When Al9Si2O19B [Cm, monoclinic] is calculated with r2SCAN with spin–orbit coupling, the valence-band spin-splitting energy is 0.00 meV and the conduction band spin-splitting energy is 0.00 meV.

We ran r2SCAN+U on titanium(III) oxide [Pbcn, orthorhombic] and found that its shear elastic modulus is 89 GPa and its modulus of elasticity is 235 GPa. When Ti2O3 (R-3c) is measured, the shear modulus is 94.5 GPa.